Simulation summary

Task: estimate the r²SCAN+rVV10 result for RbPbF3 (R3c).
Answer: cell volume (hexagonal axes) 596.4 Å³, number of atoms in the cell 30 and volume per atom 19.88 Å³

Task: estimate the PBEsol result for CsBeCl3 (C2/m).
Answer: volume of the conventional unit cell (20 atoms) 561.2 Å³ and volume per atom 28.06 Å³

Q: What does PET-OMAD-S+D3(BJ) (machine-learned potential) give for zinc-blende GeC (F-43m)?
A: The cell volume V is 93.40 Å³, the number of atoms in the cell is 8 and the volume per atom is 11.68 Å³.

Q: What does PBEsol give for InNbCu4 (F-43m)?
A: The unit cell volume (Z = 4) is 331.1 Å³.

Task: estimate the r²SCAN+U result for MgCoCr4O8 (F-43m).
Answer: cell volume (56 atoms) 581.3 Å³

Task: estimate the r2SCAN result for As8O11 (P-1).
Answer: cell volume V (Z = 2) 646.8 Å³

Q: What does SevenNet-0 (machine-learned potential) give for LiCuS (P63/mmc)?
A: The unit-cell volume (Z = 2) is 90.19 Å³ and the volume per atom is 15.03 Å³.

Task: estimate the r²SCAN+rVV10 result for Sc5S6 (C2/m).
Answer: unit cell volume (22 atoms) 414.3 Å³ and volume per atom 18.83 Å³

Task: estimate the r²SCAN+rVV10 result for Li2In4AlAs3Se4 (C2).
Answer: volume of the unit cell (Z = 4) 1448 Å³ and volume per atom 25.86 Å³

Q: What does r²SCAN+rVV10 give for C4H10O3S (P21/c)?
A: The volume of the unit cell is 605.5 Å³ and the number of formula units Z is 4.

Task: estimate the AM05 result for SrIn2O4 (P21/m).
Answer: cell volume 209.7 Å³ and number of atoms in the cell 14

Task: estimate the PBE result for wakefieldite (YVO4).
Answer: volume of the conventional unit cell 326.6 Å³, number of formula units Z 4 and volume per atom 13.61 Å³

Task: estimate the PBEsol result for Ti3Ge (Cmcm).
Answer: cell volume (16 atoms) 248.6 Å³ and volume per atom 15.54 Å³

Q: What does PBEsol give for HfZr2SnO8 (Pmm2)?
A: The cell volume V (12 atoms) is 133.8 Å³.

Task: estimate the rev-vdW-DF2 result for rhombohedral graphite (C) (R-3m).
Answer: unit-cell volume (hexagonal axes, 6 atoms) 52.52 Å³

Task: estimate the HSEsol result for RbLuI4 (P2/c).
Answer: unit cell volume 570.8 Å³, number of atoms in the cell 12 and volume per atom 47.57 Å³

Q: What does SevenNet-0 (machine-learned potential) give for CdPb3S2Te2 (Cmm2)?
A: The cell volume is 488.3 Å³ and the number of atoms in the cell is 16.

Q: What does r2SCAN give for Ti2PdPtGa2 (P-6m2)?
A: The volume of the unit cell is 91.50 Å³ and the number of formula units Z is 1.

Q: What does PBEsol give for bcc Au?
A: The unit cell volume is 34.73 Å³ and the number of atoms in the cell is 2.

Q: What does r²SCAN+rVV10 give for Ac2ThO4Br2 (I4/mmm)?
A: The volume of the conventional unit cell (Z = 2) is 363.4 Å³.

Q: What does PET-OMat-S (machine-learned potential) give for HfZrVNi (P4mm)?
A: The volume of the conventional unit cell is 68.28 Å³ and the number of formula units Z is 1.

Task: estimate the r²SCAN+rVV10 result for GeIrF8 (P21212).
Answer: cell volume 476.8 Å³ and number of formula units Z 4

Q: What does WC give for LaInHgTe3 (Cmcm)?
A: The unit cell volume is 780.0 Å³ and the number of formula units Z is 4.

Q: What does PBEsol give for Ba4Zn2N2AsP (Pm)?
A: The conventional cell volume is 248.2 Å³, the number of atoms in the cell is 10 and the volume per atom is 24.82 Å³.